Computed values

When orthorhombic AlCuLaO₅Sr in #57 is calculated with r²SCAN, the energy above hull is 34 meV/atom, the cohesive energy is 5.88 eV/atom and the density is 5.53 g/cm³.
We ran r²SCAN on monoclinic Cs₂SrV₂O₇ (cesium strontium vanadium oxide) in #15 and found that its nearest neighbours (V–O) is 1.68 Å, its nearest neighbours (Sr–O) is 2.50 Å and its nearest neighbours (Cs–O) is 3.03 Å.
We ran r2SCAN+rVV10 on tetragonal BBaNO₂PdSr₂ in #129 and found that its shear modulus is 51 GPa and its Young's modulus is 129 GPa.
We ran r²SCAN on orthorhombic CaPd₃Si₂ (calcium palladium silicide) in #74 and found that its reflectance (450 nm) is 44 %, its reflectance (550 nm) is 44 %, its reflectance (633 nm) is 39 % and its reflectance (650 nm) is 40 %.
We ran HSE06 with spin–orbit coupling on holes in titanite-type CaGe₂O₅ in #15 and found that its Seebeck coefficient at 300 K (doping 1e+18 per cm³) is 715 μV/K, its Seebeck coefficient at 300 K (doping 1e+19 per cm³) is 516 μV/K, its Seebeck coefficient at 300 K (doping 1e+20 per cm³) is 320 μV/K and its Seebeck coefficient at 300 K (doping 1e+21 per cm³) is 136 μV/K.
We ran r²SCAN on the (111) surface of Na11CuC12O12N12 in C2 and found that its surface energy is 0.34 J/m².
When electrons in the conduction band of orthorhombic CaPbO₃ (calcium lead oxide) in #62 is calculated with r2SCAN with spin–orbit coupling, the highest power factor over relaxation time (300 K) is 2.8 ×10¹⁰ W/(m K² s), the highest power factor over relaxation time (600 K) is 7.8 ×10¹⁰ W/(m K² s) and the highest power factor over relaxation time (900 K) is 14 ×10¹⁰ W/(m K² s).
When orthorhombic AlInPSb in #17 is calculated with r²SCAN, the hole mass (harmonic mean over directions) is 0.175 m_e.
When orthorhombic intermetallic Sc₆Ga₅Al in #71 is calculated with r²SCAN, the reflectance (450 nm) is 56 %, the reflectance (550 nm) is 58 %, the reflectance (633 nm) is 60 % and the reflectance (650 nm) is 60 %.
When orthorhombic intermetallic ScMg₂Ru in #71 is calculated with r²SCAN, the field gradient Vzz (Sc) is 4.65 ×10²¹ V/m², the field gradient's asymmetry (Sc) is 0.79, the quadrupole coupling size (Sc) is 24.7 MHz, the highest NQR line (Sc) is 4.95 MHz, the field gradient Vzz (Mg) is 1.23 ×10²¹ V/m² and the field gradient's asymmetry (Mg) is 0.72.
We ran r2SCAN with HSE06 band edges on Ta_Zr in rhombohedral O₁₂P₃RbZr₂ in #167 and found that its unpaired electrons (charge +1) is 0.00, its unpaired electrons (charge 0) is 1 and its unpaired electrons (charge -1) is 2.
We ran r2SCAN with HSE06 band edges on NiGa on CdTe(110) (remark: this method failed a lab check: a barrier's change between two contacts on one III–V crystal; this method failed a lab check: a barrier's change between two nitrides or other such compounds on Si or Ge) and found that its electron barrier is 0.22 eV and its hole barrier is 1.02 eV.
When the (021) surface of La3Pd3Al in Cmcm is calculated with r²SCAN, the surface energy is 0.97 J/m².
When monoclinic BiSe₂ (bismuth selenide) in #12 is calculated with r2SCAN with spin–orbit coupling (remark: The undoped crystal's own electrons and holes change the coefficient by 10 μV/K or more up to 10¹⁸ per cm³ at 600 K and up to 10¹⁹ at 900 K, and the second set's often at heavier doping and lower temperature too. Those values hang on the gap, and on giving electrons and holes the same relaxation time. r2SCAN usually makes a gap too narrow. HSE06 gives these bands a gap of 0.99 eV), the undoped conductivity over relaxation time (600 K) is 0.0061 ×10¹⁸ per Ω m s and the undoped conductivity over relaxation time (900 K) is 0.13 ×10¹⁸ per Ω m s.
When Y2FeGe4 in Amm2 is calculated with r²SCAN, the shear modulus is 49 GPa and the Young's modulus is 122 GPa.
We ran the study of a defect (r2SCAN, against HSE06's band edges) on Rh_Ge in pyrite-type GeN₂ and found that its defect's formation energy in mid-gap, under the growth that favours it is -0.13 eV.
In experiments on K2S3O6 (Pnma), the density is 2.32 g/cm³ (K5_1 type). We ran r²SCAN on K2S3O6 in Pnma and found that its energy above hull is 41 meV/atom, its cohesive energy is 4.11 eV/atom and its density is 2.33 g/cm³.
We ran HSE06 with r2SCAN's spin-orbit shift on the Mo₀.₇₅W₀.₂₅S₂/MoSi₂N₄ vdW heterojunction and found that its computed lower sheet's gap is 2.40 eV and its computed upper sheet's gap is 2.06 eV.
When tetragonal intermetallic Mn₂Ni₄GaAl in #123 is calculated with r²SCAN, the density is 7.64 g/cm³.
We ran r2SCAN+rVV10+SOC on neutral Sr_Zn (4-fold site) in tetragonal Sr₂Zn₃SnGe₄ (strontium zinc tin germanide) in #115 (30-atom cell) and found that its density of states within about 0.4 eV of the Fermi level is 0.249 states/eV per atom.
When I4/mmm In(110) on C2/c Cu6Sn5(110) is calculated with r2SCAN+rVV10, the work of separation is 1.57 J/m², the shortest distance across is 2.59 Å and the contact potential is -0.29 eV.
When tetragonal La₂PS in #123 is calculated with r2SCAN+rVV10, the mean interband ε2 from 800 to 2500 nm is 2.1.
We ran HSE03 on ilmenite-type Cl₃MnNa(0001) (12.3 Å film) and found that its surface electron affinity is 3.01 eV.
When trigonal AlBaO₈P₂ in #164 is calculated with r²SCAN, the energy of formation is -2.74 eV per atom.
When trigonal InMoO₄ (indium molybdenum oxide) in #164 is calculated with r2SCAN+U, the nearest neighbours (Mo–O) is 1.72 Å and the nearest neighbours (In–O) is 2.13 Å.
When Ag2NiPbO4 in P2/m (on the lattice of Na2NiPbO4) is calculated with GGA-PBEsol, the computed band gap is 0.00 eV.
We ran r2SCAN+rVV10 on monoclinic C₁₂H₉Cl₂N₅OZn₂ in #15 and found that its elastic constant (C46) is -0.9 GPa.
We ran HSE06 with spin–orbit coupling on tetragonal Ba₂Se₂Te in #139 and found that its undoped conductivity over relaxation time (900 K) is 9.3e-05 ×10¹⁸ per Ω m s.
We ran r2SCAN+rVV10 on a LaOCl(001)/Ta(110) stack (remark: an idealized interface; this method failed its lab check) and found that its inverse interface capacitance with relaxed ions is -0.9 m²/F and its added equivalent oxide thickness with relaxed ions is -0.3 Å.
We ran SOGGA11 on Ti substituting for V in VW3Cr4 in P4/mmm (1 in 4) and found that its density of states within about 0.4 eV of the Fermi level is 0.614 states/eV per atom.
When Sn substituting for As in BaTaRuAs2 in I-4m2 (1 in 10) is calculated with r²SCAN, the lattice constant a is 3.983 Å, the lattice constant c is 14.33 Å, the mean distance from the doped site to its 4 nearest neighbours is 2.726 Å and the change in volume per atom is 1.579 %.
When monoclinic SrNiC (strontium nickel carbide) in #12 is calculated with r²SCAN, the density is 4.86 g/cm³, the energy above competing phases is 27 meV/atom, the cohesive energy is 4.82 eV/atom and the states at Fermi level is 0.28 per eV per atom.